DFT results

When tetragonal TaNi₅Zn₂ [I4/mmm] is calculated with DFT (r2SCAN), the cell volume is 188.6 Å³ and the number of atoms in the cell is 16.

When trigonal EuZr(BO₃)₂ [P3̄1c] is calculated with DFT (r2SCAN), the volume of the conventional unit cell is 244.8 Å³ and the number of formula units Z is 2.

When tetragonal B₂PN [I4̄2d] is calculated with hybrid DFT (HSE06), the unit cell volume is 135.5 Å³ and the number of atoms in the cell is 16.

We ran DFT-PBE on monoclinic Ni₂CdZnO₄ [Cm] (remark: not the ground state) and found that its volume of the conventional unit cell is 202.0 Å³ and its number of atoms in the cell is 16.

We ran DFT (r2SCAN) on monoclinic Sc₆In₃Ga [P2₁/m] and found that its volume of the conventional unit cell (20 atoms) is 442.0 Å³.

When orthorhombic NbWTi₂O₈ [C222] is calculated with DFT-PBEsol, the volume of the conventional unit cell (Z = 2) is 268.2 Å³.

We ran PET-OMat-S (machine-learned potential) on trigonal Pb₃HgS₄ [P3m1] and found that its volume of the unit cell is 267.3 Å³ and its number of atoms in the cell is 8.

We ran MACE-MPA-0 (machine-learned potential) on hexagonal YGa₂ [P6/mmm] and found that its cell volume V is 63.47 Å³ and its number of atoms in the cell is 3.

We ran SevenNet-l3i5 (machine-learned potential) on face-centered cubic Co and found that its cell volume is 43.76 Å³ and its number of atoms in the cell is 4.

When orthorhombic KCaBr₃ [Cmcm] is calculated with r²SCAN+rVV10, the unit cell volume is 627.8 Å³ and the number of formula units Z is 4.

When TaMoSi3C5 [R3m] is calculated with DFT (r2SCAN), the unit cell volume (hexagonal axes, Z = 3) is 349.4 Å³.

When InGaO3 [Cmc21] is calculated with PET-MAD-S 1.6+D3(BJ) (machine-learned potential), the volume of the conventional unit cell (20 atoms) is 246.7 Å³.

We ran rVV10 on rhombohedral ZrTeHI [R3m] and found that its unit cell volume (hexagonal axes) is 282.2 Å³ and its number of atoms in the cell is 12.

We ran r²SCAN+rVV10 on triclinic K₂GeSeS₂ [P1̄] and found that its cell volume is 343.6 Å³ and its number of atoms in the cell is 12.

We ran r²SCAN+rVV10 on trigonal Cs₂HfF₆ [P3̄m1] and found that its cell volume is 169.0 Å³ and its number of atoms in the cell is 9.

When monoclinic YNaO₂ [C2/m] is calculated with DFT (r2SCAN), the conventional cell volume is 110.3 Å³ and the number of atoms in the cell is 8.

When hexagonal Ga₂CuAgO₄ [P6̄m2] is calculated with hybrid DFT (HSE06), the unit cell volume (8 atoms) is 92.47 Å³ and the volume per atom is 11.56 Å³.

We ran DFT (r2SCAN) on cubic perovskite RbMgF3 [Pm-3m] and found that its unit cell volume is 66.90 Å³ and its number of atoms in the cell is 5.

We ran DFT-PBEsol on Au12Sn3Sb [Pmm2] and found that its volume of the conventional unit cell is 296.9 Å³, its number of formula units Z is 1 and its volume per atom is 18.56 Å³.

When RhVS3 [P2/m] is calculated with r²SCAN+rVV10, the unit cell volume is 336.0 Å³ and the number of atoms in the cell is 20.

We ran DFT (r2SCAN) on orthorhombic MnFe₂As [Cmcm] and found that its unit-cell volume is 226.2 Å³ and its number of atoms in the cell is 16.

When rhombohedral GeBi₂Se₄ [R3m] is calculated with vdW-DF3-opt2, the volume of the unit cell (hexagonal axes, Z = 3) is 583.7 Å³.

When Co3AgCu3 [Imm2] is calculated with PET-OMat-S (machine-learned potential), the cell volume (14 atoms) is 172.3 Å³ and the volume per atom is 12.31 Å³.

We ran MACE-MPA-0 (machine-learned potential) on monoclinic La₄GePTe₂ [P2/m] and found that its volume of the conventional unit cell is 254.8 Å³, its number of atoms in the cell is 8 and its volume per atom is 31.85 Å³.

When rhombohedral Ca₃Mg₃W₂O₁₂ [R3] is calculated with DFT (r2SCAN), the cell volume V (hexagonal axes, 60 atoms) is 689.4 Å³ and the volume per atom is 11.49 Å³.

We ran rev-vdW-DF2 on halite (NaCl) and found that its unit-cell volume (Z = 4) is 181.0 Å³ and its volume per atom is 22.62 Å³.

We ran DFT (r2SCAN) on orthorhombic Pb₂CdS₃ [Immm] and found that its volume of the conventional unit cell is 294.5 Å³ and its number of formula units Z is 2.

When monoclinic Sr₂VCl₆ [P2₁/c] is calculated with DFT (r2SCAN), the cell volume V is 455.4 Å³ and the number of formula units Z is 2.

We ran r²SCAN+rVV10 on monoclinic Bi₇TiSb₂₄Se₄₈ [Cm] and found that its unit cell volume is 4526 Å³ and its number of atoms in the cell is 160.

When monoclinic Co₂CdZnO₄ [Cm] is calculated with DFT-PBE (remark: not the ground state), the unit cell volume is 210.2 Å³ and the number of atoms in the cell is 16.

We ran DFT (r2SCAN) on monoclinic MgCd₂Hg₂Te₅ [C2/m] and found that its unit-cell volume is 563.1 Å³ and its number of formula units Z is 2.

When HfTiRuPtSb2 [Cc] is calculated with DFT-PBEsol, the unit cell volume is 476.1 Å³ and the number of atoms in the cell is 24.